Calculated properties

Formula  Symmetry  Method  Remark  Result
NbMg₂BO₆  Pnma  DFT (r2SCAN)  -  volume of the unit cell 396.8 Å³; number of atoms in the cell 40; volume per atom 9.920 Å³
Al₂In₃NP₄  Imm2  GFN1-xTB (tight binding)  -  unit cell volume 441.5 Å³; number of formula units Z 2; volume per atom 22.07 Å³
SnGaS₃  P3̄1m  r2SCAN+rVV10  -  volume of the unit cell 225.3 Å³; number of atoms in the cell 10
In3Al2BN6  P31m  DFT-PBE  -  conventional cell volume 147.6 Å³; number of formula units Z 1
NbP  Pnma  hybrid DFT (HSE06)  -  volume of the unit cell (8 atoms) 128.3 Å³; volume per atom 16.03 Å³
Zn₄RbAs₃  P4/mmm  DFT-PBEsol  -  cell volume (Z = 1) 174.5 Å³; volume per atom 21.81 Å³
CoNi3B4  Cm  DFT-PBEsol  -  cell volume V 124.3 Å³; number of atoms in the cell 16
kesterite ZnAg₂SiS₄  -  DFT (r2SCAN)  -  unit cell volume 332.4 Å³; number of formula units Z 2
PtRh₅  P4/mmm  DFT (r2SCAN)  -  unit cell volume 83.88 Å³; number of formula units Z 1
ErLa2O4Cl  P4/mmm  DFT (r2SCAN)  not the ground state  unit-cell volume 144.6 Å³; number of formula units Z 1
AuCu3-type Tl₃Y  Pm3̄m  DFT-PBEsol  -  cell volume V (Z = 1) 102.1 Å³
ScGeSe3  R-3  HSE06+D3(BJ)  -  unit cell volume (hexagonal axes, 30 atoms) 703.7 Å³; volume per atom 23.46 Å³
LaMgAu2Al2  P-3m1  DFT (r2SCAN)  -  volume of the unit cell 125.9 Å³; number of formula units Z 1
Fe₄Zr₃Ge₄  Immm  DFT (r2SCAN)  -  conventional cell volume (Z = 2) 345.2 Å³
NbRu3Al2  Cmmm  r2SCAN+SOC  -  volume of the conventional unit cell (12 atoms) 169.7 Å³
Pd  -  PW91  -  conventional cell volume (4 atoms) 61.36 Å³